Simulation summary

[DFT (r2SCAN)] orthorhombic B2Ta3 [Cmmm, #65]: mean atomic volume = 13 Å³/atom
[PBEsol+SOC] hexagonal CePt2Zn3 [P6/mmm, #191]: density of electronic states g(E) within roughly 0.2 eV on either side of the Fermi level = 1.457 states/eV per atom, highest spin moment of any atom = 0.238 μB, largest single-atom μ_orb (magnitude) = 0.121 μB
[r²SCAN+U+rVV10] monoclinic BrClCr [Cm, #8]: calculated VBM–CBM gap = 1.5 eV
[DFT-PBEsol] orthorhombic Fe5Ru [Cmmm, #65] (remark: without LO-TO splitting): maximum zone-center phonon frequency (no LO-TO splitting) = 318 cm⁻¹
[r²SCAN+rVV10] orthorhombic AgHgIS [Pmma, #51]: shear modulus = 6.3 GPa, Young's modulus E = 17.7 GPa, Poisson's ratio (μ) = 0.40, calculated density = 6.76 g/cm^3, incompressibility K = 27.5 GPa, universal elastic anisotropy index = 3.0; vs experiment: AgHgIS (high-temperature orthorhombic): density 6.67 g/cm³ (directly measured density)
[DFT (r2SCAN)] La3SbO3 [C2/m]: dominant Raman mode frequency = 265 cm⁻¹, percentage share of the strongest Raman line in the spectrum's area = 23, absolute Raman scattering efficiency of the strongest line = 3400 ×10⁻⁹ per cm per sr, summed Raman efficiency ΣS_i (all peaks) = 15000 ×10⁻⁹ per cm per sr, mean optical dielectric constant = 8.02
[DFT (r2SCAN)] tetragonal Pt2TiV [P4/mmm, #123]: shear modulus = 116 GPa, Young's modulus E = 294 GPa, Poisson's ratio (μ) = 0.27, calculated density = 13.7 g/cm^3, incompressibility K = 215 GPa, universal elastic anisotropy index = 0.88
[DFT (r2SCAN)] hexagonal Y2O2(CN2) (yttrium oxide carbodiimide) [P63/mmc, #194], (10-11)-oriented surface, top layer O, then N, from the bulk band edges: surface ionization energy = 6.6 eV
[optB88-vdW] tetragonal InLu5 [P4/mmm, #123]: density of electronic states g(E) within roughly 0.2 eV on either side of the Fermi level = 1.081 states/eV per atom
[DFT (r2SCAN)] monoclinic scandium oxide fluoride: heat of formation = -4.1 eV/atom
[MS2] VAg2 [P6/mmm] (remark: not the ground state; doubtful: it includes the strain energy of another functional's geometry): heat of formation = 0.4 eV/atom
[r²SCAN+rVV10] PrFe(CN)6·4H2O [Cmcm]: number of electrons in occupied 5d states per Pr atom = 1.2, DOS-weighted average of E − E_VBM over occupied Pr 5d states = -4.03 eV, number of electrons in occupied 3d states per Fe atom = 6.6, DOS-weighted average of E − E_VBM over occupied Fe 3d states = -2.27 eV, number of electrons in occupied 2p states per C atom = 2.5, DOS-weighted average of E − E_VBM over occupied C 2p states = -3.43 eV
[r²SCAN+rVV10] rhombohedral BiAs (bismuth arsenide) [R3m, #160]: mean atomic volume = 28 Å³/atom
[r²SCAN+U] monoclinic Cr2O6Zn [C2/m, #12]: number of electrons in occupied 3d states per Zn atom = 9.9, DOS-weighted average of E − E_VBM over occupied Zn 3d states = -5.36 eV, number of electrons in occupied 3d states per Cr atom = 3.9, DOS-weighted average of E − E_VBM over occupied Cr 3d states = -4.58 eV, number of electrons in occupied 2p states per O atom = 4.8, DOS-weighted average of E − E_VBM over occupied O 2p states = -4.01 eV
[r²SCAN+rVV10 shifted to the HSE06 gap] orthorhombic BeBrI [Ima2, #46]: refractive index at 589 nm for light polarized along a = 1.94, refractive index for 589 nm light polarised parallel to the b-axis = 1.90, refractive index along the c axis at 589 nm = 1.89
[DFT (r2SCAN)] orthorhombic Y3Zn3Zr2 [Immm, #71]: imaginary part of the dielectric constant due to interband transitions at 0.5 eV = 67, imaginary part of the dielectric constant due to interband transitions at 0.75 eV = 37, imaginary part of the dielectric constant due to interband transitions at 1 eV = 29, imaginary part of the dielectric constant due to interband transitions at 1.25 eV = 23, imaginary part of the dielectric constant due to interband transitions at 1.5 eV = 21, imaginary part of the dielectric constant due to interband transitions at 2 eV = 21